{"compound": "Hf4B2GeZn", "space_group": "P-6m2, no. 187", "method": "optB88-vdW", "density of states within about 0.2 eV of the Fermi level [states/eV per atom]": 0.617}
{"compound": "GdCrO3", "space_group": "Pnma", "method": "r2SCAN+U", "field gradient Vzz (Gd) [×10²¹ V/m²]": -13.7, "field gradient's asymmetry (Gd)": 0.01, "quadrupole coupling size (Gd) [MHz]": 422, "highest NQR line (Gd) [MHz]": 211, "field gradient Vzz (Cr) [×10²¹ V/m²]": 0.66, "field gradient's asymmetry (Cr)": 0.91}
{"compound": "Na3As-type Na3Sb", "method": "r2SCAN+rVV10", "electron density of states mass [m_e]": 0.12, "effective density of conduction states at 300 K [per cm³]": 1.1e+18, "distance to the next conduction band [eV]": 1.49, "hole mass [m_e]": 1.4, "hole density of states mass [m_e]": 2.9, "effective density of valence states at 300 K [per cm³]": 1.3e+20}
{"compound": "defect chalcopyrite ZnAl2Se4", "system": "Ni-on-Zn substitution, under the most favorable growth conditions for the defect", "method": "r2SCAN with HSE06 band edges", "formation energy with Fermi level in mid gap [eV]": 0.25}
{"compound": "La2Pd4AuSn3", "space_group": "P-4m2, no. 115", "method": "r²SCAN", "permittivity at 633 nm (ε1)": -3.5, "permittivity at 633 nm (ε2)": 13}
{"compound": "Cs4La3CeS8", "space_group": "R-3m, no. 166", "method": "r2SCAN+rVV10", "energy above hull [meV/atom]": 2, "cohesive energy [eV/atom]": 4.97, "density [g/cm³]": 4.35}
{"compound": "NbNi9Al2", "space_group": "P4/mmm", "method": "r²SCAN", "shear modulus [GPa]": 104, "Young's modulus [GPa]": 267, "Poisson ratio": 0.29, "density [g/cm³]": 8.27, "hydrostatic bulk modulus [GPa]": 212, "universal anisotropy index": 0.85}
{"compound": "La2Y3Ge3 (10-12)", "space_group": "P63/mcm, no. 193", "method": "r²SCAN", "work function [eV]": 3.1}
{"compound": "PdZrSb2", "system": "(100) film, about 8 Å thick (on the ordered crystal's own axes), with Bi for the outermost Sb", "method": "HSE06", "theoretical band gap [eV]": 0.0}
{"compound": "YIrZn2", "space_group": "Pnma", "method": "r²SCAN", "colour CIELAB (L*)": 75, "colour CIELAB (a*)": 0.00, "colour CIELAB (b*)": -2, "colour CIELAB (C*)": 2}
{"compound": "Pb2EuS3", "space_group": "P-3m1, no. 164", "system": "151Eu Mössbauer resonance", "method": "r2SCAN+rVV10", "isomer shift against EuF3 (Eu) [mm/s]": -10.8, "quadrupole coupling (Eu) [mm/s]": 2.35, "field gradient Vzz (Eu) [×10²¹ V/m²]": 1.87, "field gradient's asymmetry (Eu)": 0.00}
{"compound": "C32H28F6N8O4Zn", "space_group": "P-1, no. 2", "system": "H vacancy", "method": "HSE06", "remark": "further charges may be stable", "transition level above valence band (0/-1) [eV]": 3.71, "transition level below conduction band (0/-1) [eV]": 1.56}
{"compound": "spinel Co3O4", "system": "neutral Li interstitial, 28 atoms per supercell", "method": "PBEsol", "largest shift of a host atom [Å]": 0.388}
{"compound": "chalcopyrite BeGeN2", "system": "N interstitial", "method": "r2SCAN with HSE06 band edges", "unpaired electrons (charge +2)": 1, "unpaired electrons (charge +1)": 2, "unpaired electrons (charge 0)": 1, "unpaired electrons (charge -1)": 0.00}
{"compound": "Na3B3O5(OH)2", "space_group": "Pnma, no. 62", "method": "r2SCAN with spin–orbit coupling", "valence spin splitting [meV]": 0.00, "valence spin splitting coefficient α [eV Å]": 0.00, "conduction spin splitting [meV]": 0.00, "conduction spin splitting coefficient α [eV Å]": 0.00}
{"compound": "interface between gold(111) and barium sulfate (001)", "method": "r2SCAN+rVV10", "remark": "this method failed a lab check: a work of adhesion's change between two substrates", "work of separation [J/m²]": 0.420, "work of adhesion (at most twice the metal's surface energy) [J/m²]": 0.425, "contact angle [degrees]": 131}
{"compound": "BaNi4P2", "space_group": "R-3m, no. 166", "method": "r²SCAN", "reflectance (450 nm) [%]": 38, "reflectance (550 nm) [%]": 46, "reflectance (633 nm) [%]": 55, "reflectance (650 nm) [%]": 55}
{"compound": "Li4PdCrO6", "space_group": "C2", "method": "r2SCAN+rVV10", "volume [Å³/atom]": 9}
{"compound": "Rb2PaS3", "space_group": "C2/m, no. 12", "method": "r2SCAN+rVV10", "nearest neighbours (Pa–S) [Å]": 2.78, "nearest neighbours (Rb–S) [Å]": 3.15}
{"compound": "LaRuIrAsP", "space_group": "C222, no. 21", "method": "MS-PBEl", "formation energy [eV/atom]": -0.9}
{"compound": "InPdAu6", "space_group": "I4/mmm", "method": "PET-OMat-S (machine-learned potential)", "lowest optical phonon at the zone centre (negative if imaginary) [cm⁻¹]": 42.51}
{"compound": "LaRuSn2", "space_group": "P21/m, no. 11", "method": "r²SCAN", "mean interband ε2 from 800 to 2500 nm": 24}
{"compound": "C12H18Dy2N2NiO20", "space_group": "P-1, no. 2", "method": "r2SCAN+U+rVV10", "electron density of states mass [m_e]": 16, "effective density of conduction states at 300 K [per cm³]": 1.7e+21, "distance to the next conduction band of its spin [eV]": 0.32, "distance to the conduction bottom of the other spin [eV]": 0.00, "hole mass [m_e]": 11, "hole density of states mass [m_e]": 7.1}
{"compound": "TiWRu4Al2", "space_group": "P4/mmm", "method": "WC", "theoretical band gap [eV]": 0.0}